Computed values

PET-OMat-S (machine-learned potential) run on orthorhombic nickel arsenide (NiAs) in Cmc2₁, No. 36 (remark: doubtful) finished: volume of the conventional unit cell (24 atoms) = 344.9 Å³
r2SCAN run on tetragonal intermetallic Hf₃RuZn₂ in P4/mmm, No. 123 finished: cell volume V (Z = 1) = 104.3 Å³, volume per atom = 17.38 Å³
r2SCAN run on RbHf3ZrN5 in R3m finished: volume of the conventional unit cell (hexagonal axes, 30 atoms) = 401.1 Å³
r²SCANh run on monoclinic Ca₇Ga₁₆TeSe₁₆S₁₆ in P2, No. 3 finished: cell volume (56 atoms) = 1352 Å³
r2SCAN run on orthorhombic Mo₃GeSi₅ in Imm2, No. 44 finished: cell volume V = 245.4 Å³, number of atoms in the cell = 18
PBEsol run on Sc2CoSi2 in C2/m finished: unit-cell volume = 313.2 Å³, number of formula units Z = 4
AM05 run on ceria (CeO₂) in Fm-3m, No. 225 finished: cell volume V = 157.8 Å³, number of atoms in the cell = 12, volume per atom = 13.15 Å³
PBE run on cubic PbTiO₃ finished: unit cell volume (Z = 1) = 62.43 Å³